DFT results

compound	space group	theory	result
Hf3NbSn2C2	P3m1	r2SCAN meta-GGA	Drude plasma energy ħΩ_p 4.58 eV; Fermi velocity vF (rms) 5.40 ×10⁵ m/s; figure of merit ρ0λ 15.1 ×10⁻¹⁶ Ω m²; minimum plasma frequency 2.98 eV; maximum plasma energy ħω_p 5.19 eV; resistivity–mean free path product along the best axis 11.9 ×10⁻¹⁶ Ω m²
In₃Sn₄	I4/mmm	r2SCAN meta-GGA	Drude plasma energy ħΩ_p 9.07 eV; Fermi velocity vF (rms) 13.6 ×10⁵ m/s; figure of merit ρ0λ 8.61 ×10⁻¹⁶ Ω m²; minimum plasma frequency 8.45 eV; maximum plasma energy ħω_p 9.36 eV; resistivity–mean free path product along the best axis 7.93 ×10⁻¹⁶ Ω m²
SrIrZnSn	R3m	r2SCAN meta-GGA	Drude plasma energy ħΩ_p 3.76 eV; Fermi velocity vF (rms) 7.24 ×10⁵ m/s; figure of merit ρ0λ 26.4 ×10⁻¹⁶ Ω m²; minimum plasma frequency 1.94 eV; maximum plasma energy ħω_p 4.39 eV; resistivity–mean free path product along the best axis 19.3 ×10⁻¹⁶ Ω m²
TaRhTe₄	Pmn2₁	r²SCAN+rVV10	Drude plasma energy ħΩ_p 1.09 eV; Fermi velocity vF (rms) 3.17 ×10⁵ m/s; figure of merit ρ0λ 141 ×10⁻¹⁶ Ω m²; minimum plasma frequency 0.66 eV; maximum plasma energy ħω_p 1.60 eV; resistivity–mean free path product along the best axis 70.3 ×10⁻¹⁶ Ω m²
LiSrGa	I4/mmm	r2SCAN meta-GGA	Drude plasma energy ħΩ_p 3.17 eV; Fermi velocity vF (rms) 5.57 ×10⁵ m/s; figure of merit ρ0λ 28.4 ×10⁻¹⁶ Ω m²; minimum plasma frequency 1.47 eV; maximum plasma energy ħω_p 3.74 eV; resistivity–mean free path product along the best axis 20.6 ×10⁻¹⁶ Ω m²
Pd2AuGe4	R-3m	r2SCAN meta-GGA	Drude plasma energy ħΩ_p 6.18 eV; Fermi velocity vF (rms) 8.63 ×10⁵ m/s; figure of merit ρ0λ 11.7 ×10⁻¹⁶ Ω m²; minimum plasma frequency 5.40 eV; maximum plasma energy ħω_p 6.53 eV; resistivity–mean free path product along the best axis 10.5 ×10⁻¹⁶ Ω m²
Y₂ScSnC	P4/mmm	r2SCAN meta-GGA	Drude plasma energy ħΩ_p 3.00 eV; Fermi velocity vF (rms) 4.01 ×10⁵ m/s; figure of merit ρ0λ 22.2 ×10⁻¹⁶ Ω m²; minimum plasma frequency 2.97 eV; maximum plasma energy ħω_p 3.08 eV; resistivity–mean free path product along the best axis 21.1 ×10⁻¹⁶ Ω m²
Ti₂Zn₂C	R-3m	r2SCAN meta-GGA	Drude plasma energy ħΩ_p 3.28 eV; Fermi velocity vF (rms) 3.85 ×10⁵ m/s; figure of merit ρ0λ 18.8 ×10⁻¹⁶ Ω m²; minimum plasma frequency 2.46 eV; maximum plasma energy ħω_p 3.62 eV; resistivity–mean free path product along the best axis 16.1 ×10⁻¹⁶ Ω m²
Mg4Zn3	R-3	r2SCAN meta-GGA	Drude plasma energy ħΩ_p 7.00 eV; Fermi velocity vF (rms) 10.8 ×10⁵ m/s; figure of merit ρ0λ 11.3 ×10⁻¹⁶ Ω m²; minimum plasma frequency 6.94 eV; maximum plasma energy ħω_p 7.13 eV; resistivity–mean free path product along the best axis 10.9 ×10⁻¹⁶ Ω m²
BaIr4Bi12	Im-3	r²SCAN+rVV10	Drude plasma energy ħΩ_p 2.34 eV; Fermi velocity vF (rms) 3.58 ×10⁵ m/s; figure of merit ρ0λ 37.5 ×10⁻¹⁶ Ω m²
FePd₂Ag	P4/mmm	r2SCAN meta-GGA	Drude plasma energy ħΩ_p 6.04 eV; Fermi velocity vF (rms) 7.44 ×10⁵ m/s; figure of merit ρ0λ 11.9 ×10⁻¹⁶ Ω m²; minimum plasma frequency 5.74 eV; maximum plasma energy ħω_p 6.60 eV; resistivity–mean free path product along the best axis 9.87 ×10⁻¹⁶ Ω m²
CaGa₂Ge	Pnma	r2SCAN meta-GGA	Drude plasma energy ħΩ_p 2.87 eV; Fermi velocity vF (rms) 5.43 ×10⁵ m/s; figure of merit ρ0λ 36.3 ×10⁻¹⁶ Ω m²; minimum plasma frequency 1.52 eV; maximum plasma energy ħω_p 4.41 eV; resistivity–mean free path product along the best axis 17.5 ×10⁻¹⁶ Ω m²